Task: estimate the GGA-PBE result for Lu4Os7Ge6 (Im-3m, no. 229).
Answer: unit cell volume (Z = 2) 572.6 Å³

Q: What does r²SCAN+rVV10 give for (NH4)2PtCl6 (Fm-3m, no. 225)?
A: The unit-cell volume is 919.4 Å³, the number of atoms in the cell is 68 and the volume per atom is 13.52 Å³.

Task: estimate the r²SCAN result for Y3Cu9Al2 (Immm, no. 71).
Answer: unit-cell volume (28 atoms) 446.3 Å³

Task: estimate the HSE06+D3 result for TiSeS4 (P2/m, no. 10).
Answer: volume of the unit cell 122.2 Å³, number of atoms in the cell 6 and volume per atom 20.36 Å³

Q: What does MEAM (force field) give for CoNi2Al3 (P-3m1)?
A: The volume of the conventional unit cell (6 atoms) is 71.81 Å³.

Q: What does GGA-PBEsol give for CaFeAs2 (P2_1/m, no. 11)?
A: The cell volume V (Z = 2) is 148.2 Å³.

Q: What does Stillinger-Weber (force field) give for ZnCd2Hg4STe6 (Cm)?
A: The cell volume V is 884.3 Å³ and the number of formula units Z is 2.

Q: What does r²SCAN give for MnRu4Al3 (P4/mmm, no. 123)?
A: The conventional cell volume (8 atoms) is 105.5 Å³.